DFT results

F6FeGa (space group P2_1/c) by r²SCAN -> conventional cell volume (16 atoms) 193.1 Å³
CuLaO3 (space group R-3c) by PET-MAD-S 1.6 (machine-learned potential) -> conventional cell volume (hexagonal axes, 30 atoms) 340.8 Å³
I8RbTaTl2 (space group P2/m) by r2SCAN+rVV10 -> conventional cell volume (12 atoms) 509.2 Å³
CuAu-ordered GaInSb2 by HSEsol -> conventional cell volume 123.6 Å³, number of formula units Z 1, volume per atom 30.91 Å³
NiV (space group P2/m) by r2SCAN+rVV10 -> conventional cell volume (Z = 3) 69.02 Å³, volume per atom 11.50 Å³
Ni3RbS4 (space group P6/mmm) by PBE -> conventional cell volume (8 atoms) 189.4 Å³
ScInGa2Se6 (space group Imm2) by r²SCAN -> conventional cell volume (Z = 4) 1007 Å³, volume per atom 25.19 Å³
ZnSiO3 (space group C2/m) by rigid-ion Morse (force field) (remark: doubtful: it relaxed to a cell whose proportions differ from the given one's by over 8%) -> conventional cell volume (20 atoms) 215.6 Å³